Calculated properties

Li$_{2}$Fe(SO$_{4}$)$_{2}$ (space group P2$_{1}$/c)
functional: r2SCAN+U
total magnetic moment per atom: 0.00 Bohr magnetons per atom

Mg2CoNb2O8 (space group C2/c)
functional: r2SCAN+U
total magnetic moment per atom: 0.23 Bohr magnetons per atom

Hf3Si, (111) film, about 7 Å thick, with Ti for the outermost Hf
functional: DFT-r2SCAN
total magnetic moment per atom: 0.77 Bohr magnetons per atom

V2ReS4Se2 (space group P3m1, #156), using the Ta2ReS4Se2 cell parameters
functional: HSE06+D3(BJ)
total magnetic moment per atom: 0.33 Bohr magnetons per atom

Zr$_{2}$Sn (space group P4/nmm)
functional: DFT-r2SCAN
total magnetic moment per atom: 0.00 Bohr magnetons per atom

SrInPuBr$_{6}$ (space group P$\bar{3}$1c)
functional: r2SCAN+rVV10
total magnetic moment per atom: 0.56 Bohr magnetons per atom

Fe$_{3}$PdB$_{2}$ (space group Fmm2)
functional: DFT-r2SCAN
total magnetic moment per atom: 1.25 Bohr magnetons per atom

MgZnO$_{2}$ (space group Fd$\bar{3}$m)
functional: DFT-r2SCAN
total magnetic moment per atom: 0.00 Bohr magnetons per atom

In$_{3}$C (space group P2$_{1}$/m)
functional: DFT-r2SCAN
total magnetic moment per atom: 0.00 Bohr magnetons per atom

Mn$_{2}$Pt$_{5}$Co (space group P3m1), +3% biaxial strain in the (0001) plane, other dimensions held
functional: DFT-PBEsol
total magnetic moment per atom: 1.30 Bohr magnetons per atom

YSc$_{2}$Mg (space group P4mm)
functional: DFT-r2SCAN
total magnetic moment per atom: 0.14 Bohr magnetons per atom

Cu$_{3}$Ga$_{4}$PS$_{6}$ (space group R3)
functional: DFT-r2SCAN
total magnetic moment per atom: 0.00 Bohr magnetons per atom

Rh$_{3}$ZnIn$_{3}$ (space group R$\bar{3}$m)
functional: DFT-r2SCAN
total magnetic moment per atom: 0.07 Bohr magnetons per atom

Ni$_{6}$GaAl (space group P4/mmm)
functional: DFT-r2SCAN
total magnetic moment per atom: 0.23 Bohr magnetons per atom

Ti$_{3}$Co$_{2}$Au (space group P4/mmm)
functional: DFT-r2SCAN
total magnetic moment per atom: 0.43 Bohr magnetons per atom

Ca3RhBi3 (space group Pmn21)
functional: DFT-r2SCAN
total magnetic moment per atom: 0.00 Bohr magnetons per atom

CuMgInTe3 (space group I-42d)
functional: DFT-HSE06
total magnetic moment per atom: 0.00 Bohr magnetons per atom

Fe$_{5}$(TeO$_{3}$)$_{6}$Cl$_{2}$ (space group P1)
functional: r2SCAN+U+rVV10
total magnetic moment per atom: 0.45 Bohr magnetons per atom

Y$_{2}$Ni$_{9}$In (space group Cmmm)
functional: DFT-r2SCAN
total magnetic moment per atom: 0.16 Bohr magnetons per atom

Ti$_{2}$TaO$_{3}$ (space group P$\bar{6}$2m)
functional: DFT-r2SCAN
remark: the magnetic order is undecided
total magnetic moment per atom: 0.00 Bohr magnetons per atom

Ru$_{2}$Rh$_{2}$Co (space group Immm)
functional: DFT (LDA)
total magnetic moment per atom: 0.13 Bohr magnetons per atom

Ni$_{4}$CoPdSe$_{8}$ (space group F$\bar{4}$3m)
functional: DFT-r2SCAN
total magnetic moment per atom: 0.02 Bohr magnetons per atom

Co$_{2}$Ni$_{8}$Ge (space group C2/m)
functional: DFT-r2SCAN
total magnetic moment per atom: 0.75 Bohr magnetons per atom

SrFe4Ge6 (space group I-42m)
functional: DFT-r2SCAN
total magnetic moment per atom: 0.00 Bohr magnetons per atom

Li$_{2}$Ca$_{2}$IrO$_{6}$ (space group C2/m)
functional: DFT-r2SCAN
total magnetic moment per atom: 0.00 Bohr magnetons per atom

K3UI2Cl6 (space group C2/m)
functional: r2SCAN+U
total magnetic moment per atom: 0.08 Bohr magnetons per atom

MnAg$_{2}$AuS$_{4}$ (space group I$\bar{4}$2m), +0.5% biaxial strain in the (001) plane
functional: r2SCAN+rVV10
total magnetic moment per atom: 0.27 Bohr magnetons per atom

Ti5Al3 (space group Cmmm)
functional: DFT-r2SCAN
total magnetic moment per atom: 0.00 Bohr magnetons per atom

RbIn$_{2}$NpBr$_{6}$ (space group R3)
functional: r2SCAN+U
total magnetic moment per atom: 0.40 Bohr magnetons per atom

Cs3RbRu2O8 (space group P-3m1)
functional: DFT-r2SCAN
total magnetic moment per atom: 0.00 Bohr magnetons per atom

MgHgSi$_{2}$As$_{4}$ (space group I$\bar{4}$)
functional: HSEsol
total magnetic moment per atom: 0.00 Bohr magnetons per atom

Sc$_{5}$Co$_{2}$Pd$_{4}$Sn$_{2}$Sb$_{3}$ (space group I$\bar{4}$m2)
functional: DFT-r2SCAN
remark: the magnetic order is undecided
total magnetic moment per atom: 0.00 Bohr magnetons per atom